First-principles data

Ba$_{2}$Hf$_{2}$ZrO$_{8}$ (C2/m)
functional: DFT-LDA
remark: doubtful: it includes the strain energy of another functional's geometry
mixing energy relative to Ba$_{2}$Hf$_{3}$O$_{8}$ and Ba$_{2}$Zr$_{3}$O$_{8}$ in the C2/m structure: 2.992 meV/atom